Calculated properties

Within PBEsol+SOC, Co5Fe3 [Cmmm] is found to have a net magnetic moment of 16.43 μB per formula unit. monoclinic CuF2 [P21/c] was studied in r²SCAN+rVV10 (remark: in its own antiferromagnetic order), where its net magnetic moment equals 0.00 μB per formula unit. Within r2SCAN meta-GGA, double perovskite Cs2AgInF6 [Fm-3m] is found to have a net magnetic moment of 0.00 μB per formula unit. Within HSE06 hybrid DFT, chalcopyrite AlCuS2 [I-42d] is found to have a net magnetic moment of 0.00 μB per formula unit. Fe10H9Si10Zr10 [P-4] was studied in DFT (PBEsol), where its net magnetic moment equals 0.95 μB per formula unit. Within DFT (PBEsol), HfO8TiV2 [Pm] (remark: another spin order may be lower) is found to have a net magnetic moment of 2.00 μB per formula unit. K2Nb4Ni2O13 [C2/m] was studied in PBE+U (remark: another spin order may be lower), where its net magnetic moment equals 4.01 μB per formula unit. Within PBEsol+SOC, NpPd2Si2 [I4/mmm] (remark: not the ground state) is found to have a net magnetic moment of 3.25 μB per formula unit. AlCTi2 MAX phase [P63/mmc] was studied in rVV10, where its net magnetic moment equals 0.00 μB per formula unit. SSe3SnTl4 [P-1] was studied in r²SCAN+rVV10, where its net magnetic moment equals 0.00 μB per formula unit. FeTiN2 [P4/nmm] was studied in r2SCAN meta-GGA, where its net magnetic moment equals 0.00 μB per formula unit. BiCuOS [P4/nmm] was studied in HSE06 hybrid DFT, where its net magnetic moment equals 0.00 μB per formula unit. Within r2SCAN meta-GGA, BiInO6Te [P-31c] is found to have a net magnetic moment of 0.00 μB per formula unit. Within r²SCAN+rVV10, Ba6AgS5 [C2/m] is found to have a net magnetic moment of 0.00 μB per formula unit. Within HSE06 hybrid DFT, CuGa4InO8 [F-43m] is found to have a net magnetic moment of 0.00 μB per formula unit. Ba3CsHfO13PtRbTa2 [Cmcm] was studied in r²SCAN+rVV10, where its net magnetic moment equals 0.00 μB per formula unit. NaCa2Se [P4/nmm] was studied in r2SCAN meta-GGA, where its net magnetic moment equals 0.00 μB per formula unit. CrNi5 [F-43m] was studied in PBEsol+SOC (remark: not the ground state), where its net magnetic moment equals 1.39 μB per formula unit. Within HSE06 hybrid DFT, BBe2F2HO3 [R32] is found to have a net magnetic moment of 0.00 μB per formula unit. Within HSE06 hybrid DFT, MoSe6Sn2 [C2/m] (remark: another spin order may be lower) is found to have a net magnetic moment of 1.53 μB per formula unit. LiS2Sn [R-3m] was studied in r²SCAN+rVV10, where its net magnetic moment equals 0.00 μB per formula unit. Within r²SCAN+rVV10, L12 TiCo3 [Pm-3m] (remark: doubtful) is found to have a net magnetic moment of 2.80 μB per formula unit. Within HSE06 hybrid DFT, O30UW9 [P2/c] is found to have a net magnetic moment of 0.00 μB per formula unit. CoNiO6Sc2 [P4mm] was studied in DFT (PBEsol) (remark: another spin order may be lower), where its net magnetic moment equals 1.13 μB per formula unit. NaSe2Sn [R-3m] was studied in r²SCAN+rVV10, where its net magnetic moment equals 0.00 μB per formula unit. Within r2SCAN meta-GGA, Cs2AgInCl6 double perovskite [Fm-3m] is found to have a net magnetic moment of 0.00 μB per formula unit. P8S17Se3 [C2] was studied in r2SCAN meta-GGA, where its net magnetic moment equals 0.00 μB per formula unit. Within r2SCAN meta-GGA, C2N7Nb3Zr6 [R-3m] is found to have a net magnetic moment of 0.00 μB per formula unit. Hf4N4Ta [I4/m] was studied in r2SCAN meta-GGA, where its net magnetic moment equals 0.00 μB per formula unit. Nb2O7Sn2 [P-1] was studied in r²SCAN+rVV10, where its net magnetic moment equals 0.00 μB per formula unit. Within r2SCAN meta-GGA, La2O5Pd2 [P42/m] is found to have a net magnetic moment of 0.00 μB per formula unit. Within B3LYP, Ba7MnO32W8 [P1] (remark: the magnetic order is undecided) is found to have a net magnetic moment of 5.00 μB per formula unit.